Calculated properties

At the AM05 level, Ni2WSb (Fm-3m) shows a magnetic moment per formula unit of 0.00 μB. According to r²SCAN, Cr₂Cu₅Ga₃ (P4/nmm, #129) has a total magnetic moment of 0.00 μB per formula unit. At the r²SCAN level, CsAgCl₃ (I4/mcm, #140) shows a total magnetic moment of 0.00 μB/formula unit. According to HSE06, NiCu6Ge (P4/mmm) has a net magnetic moment of 0.00 μB/formula unit. At the r²SCAN level, bismuth mononitride (Fm3̄m, #225) shows a net magnetic moment of 0.00 μB per formula unit. According to r²SCAN, IrSnAs (Pmn21) has a magnetic moment of 0.00 μB per formula unit. At the r²SCAN+rVV10 level, OsO₂F (Imma, #74) (remark: the magnetic order is undecided) shows a magnetic moment of 0.21 μB per formula unit. At the r²SCAN level, Ca₂GeN₂ (P4₂/mbc, #135) shows a total magnetic moment of 0.00 μB per formula unit. According to HSE06, HgZnGeS4 (Pc) has a net moment per formula unit of 0.00 μB. At the r²SCAN level, RbNi₂F₆ (Fd3̄m, #227) shows a magnetic moment of 3.00 μB per formula unit. According to r²SCAN, Ta₃Co₈Al (P3m1, #156) has a total magnetic moment of 12.56 μB/formula unit. According to HSE06+D3, Cs4NbAsS3 (P1) has a magnetic moment per formula unit of 0.00 μB. According to r²SCAN+rVV10, VMnP (P6̄2m, #189) has a net moment per formula unit of 0.7 μB. According to r²SCAN+rVV10, AgSeO₄ (P2₁/c, #14) has a total magnetic moment of 0.00 μB per formula unit. According to r²SCAN, K₂Au₃Si₄O₈ (P1̄, #2) has a total magnetic moment of 0.00 μB per formula unit. At the r²SCAN level, SrZn₂MoN₄ (Ama2, #40) shows a net magnetic moment of 0.00 μB/formula unit. According to r²SCAN+rVV10, Ra₂CaCl₆ (P6̄2m, #189) has a net magnetic moment of 0.00 μB/formula unit. At the r²SCAN level, cubic perovskite BaRuO3 (Pm-3m) shows a magnetic moment of 2.29 μB/formula unit. According to r²SCAN+rVV10, LiBa₂Al(CN₂)₄ (P2₁2₁2₁, #19) has a magnetic moment per formula unit of 0.00 μB. At the r²SCAN+rVV10 level, AlP₆N₁₁ (C2/m, #12) shows a net moment per formula unit of 0.00 μB. At the r²SCAN+rVV10 level, BaMgGa₃ (I4̄m2, #119) shows a magnetic moment of 0.00 μB/formula unit. According to PBEsol, CoPtNi₆ (P4/mmm, #123) (remark: another spin order may be lower) has a magnetic moment of 6.01 μB per formula unit. At the r²SCAN+U level, Ba₂CaRhV₂F₁₄ (C2/c, #15) (remark: the magnetic order is undecided) shows a total spin moment of 5.0 μB/formula unit. At the r²SCAN level, Ra₃SrN₂F₂ (Cm, #8) shows a magnetic moment of 0.00 μB/formula unit. According to PBEsol, NbVCN (P-6m2) has a magnetic moment of 0.45 μB per formula unit. According to r²SCAN, BaIr₃Ga₂ (P6/mmm, #191) has a total magnetic moment of 0.00 μB per formula unit. At the r²SCAN level, ZrGe₂O₆ (C2/c, #15) shows a magnetic moment of 0.00 μB per formula unit. According to r²SCAN+rVV10, Na₅YO₄ (Immm, #71) has a total spin moment of 0.00 μB/formula unit. According to r²SCAN+rVV10, CuCd2AlTe4 (Pmn21) has a total spin moment of 0.00 μB per formula unit. According to r²SCAN, LaPd₄As₂ (P4₂/mnm, #136) has a total magnetic moment of 0.00 μB per formula unit. At the r²SCAN+D4 level, LiNO₂·H₂O (P2₁/c, #14) shows a total magnetization per formula unit of 0.00 μ_B. At the r²SCAN+U level, NiRuO₃(OH) (Pm, #6) shows a total magnetic moment of 0.99 μB per formula unit.